First-principles data

Task: estimate the r²SCAN result for Ag₃Zn₂ in C2/c.
Answer: unit cell volume (20 atoms) 318.2 Å³

Q: What does GAM give for Mg₃Ni₂Pd₄Sb₃ in Imm2?
A: The unit cell volume (24 atoms) is 400.2 Å³.